Simulation summary

r2SCAN run on Cs2SnCl4I2 in I4/mmm finished: reflectance R at λ = 589 nm = 11.68 %, refractive index n (λ = 589 nm) = 2.037, k at 589 nm = 0.048, refractive index n (λ = 193 nm) = 2.065, k at 193 nm = 1.043
r2SCAN run on In2GaN3 in P31m, neutral point defect V_N (next to 1 Ga and 3 In), simulation box of 36 atoms finished: reflectance R at λ = 589 nm = 21.23 %, refractive index n (λ = 589 nm) = 2.673, k at 589 nm = 0.286, refractive index n (λ = 193 nm) = 2.081
PBEsol run on Y2HfTiZn12 in P-6m2 finished: reflectance R at λ = 589 nm = 53.79 %, refractive index n (λ = 589 nm) = 2.714, k at 589 nm = 3.114, refractive index n (λ = 193 nm) = 1.042, k at 193 nm = 2.441
r2SCAN run on Zr3InN in Pm-3m finished: reflectance R at λ = 589 nm = 46.58 %, refractive index n (λ = 589 nm) = 4.493, k at 589 nm = 1.863, refractive index n (λ = 193 nm) = 1.885, k at 193 nm = 2.102